DFT results

DFT (PBEsol) gives K₂V₂HF₃Cl₄ (Fmmm) (remark: another spin order may be lower) a magnetic moment of 4.00 μB per formula unit.
v2-sregTM gives Cu₃PtNi₂ (P3m1) (remark: another spin order may be lower) a net moment of 1.09 μB/formula unit.
r2SCAN+rVV10 predicts that K₂PdBr₄ (I4/mmm) has a total spin moment of 0.00 μB per formula unit.
r2SCAN+D4 gives Zr₂Pt₂GeSi (P2₁/m) a net magnetisation per formula unit of 0.00 μ_B.
DFT (PBE) predicts that V₃Mn₃Sn₂ (P6̄m2) (remark: another spin order may be lower) has a total spin moment per formula unit of 3.55 μB.
DFT (PBEsol) gives Co2MnSn (Fm-3m) a net magnetic moment of 5.02 μB/formula unit.
r2SCAN+rVV10 gives YNi5 (P6/mmm) a net moment of 1.78 μB/formula unit.
r2SCAN+rVV10 gives La₂C (R3̄m) a total magnetic moment per formula unit of 0.00 μB.
r2SCAN+rVV10 gives Cd₃SbBr₂Cl (Pm) a magnetic moment of 0.00 μB/formula unit.
r2SCAN+rVV10 gives Ge4Se7F2 (C2) a net magnetic moment of 0.00 μB per formula unit.
DFT (r2SCAN) gives MnGe₂O₆ (Pbcn) a total magnetic moment per formula unit of 0.00 μB.
DFT (r2SCAN) predicts that Yb₅Sn₃ (P6₃/mcm) has a total spin moment of 0.94 μB per formula unit.
DFT (PBE) gives Ag₂MnSnSe₄ (Pmn2₁) a total spin moment of 0.00 μB per formula unit.
r2SCAN+U gives MgFeAlO4 (Imma) a total spin moment per formula unit of 0.00 μB.
DFT (PBEsol) predicts that HfVO₄ (Pmc2₁) (remark: another spin order may be lower) has a net magnetisation per formula unit of 1.0 μ_B.
DFT (r2SCAN) gives Sr₃Yb₂F₁₀ (I4/mmm) a total spin moment per formula unit of 0.00 μB.
LDA (VWN) gives orthorhombic MnCoSi (Pnma) a magnetic moment of 3.21 μB per formula unit.
DFT (r2SCAN) predicts that antifluorite K₂O (Fm3̄m) has a magnetic moment of 0.00 μB/formula unit.
DFT (r2SCAN) gives SbO₂F (Cc) a magnetic moment per formula unit of 0.00 μB.
DFT (PBE) predicts that MoReTe₄ (P6̄m2) (remark: another spin order may be lower) has a magnetic moment per formula unit of 0.56 μB.
PBE0 gives SrHfO₃ (P4mm) a magnetic moment per formula unit of 0.00 μB.
DFT (r2SCAN) gives TaMn6Ir6 (I4/mmm) a magnetic moment per formula unit of 0.00 μB.
DFT (PBEsol) predicts that Pt₄NiAl₄Co (Amm2) has a net moment per formula unit of 0.17 μB.
r2SCAN+rVV10 gives NiHfS₃ (R3̄) a total spin moment of 0.00 μB per formula unit.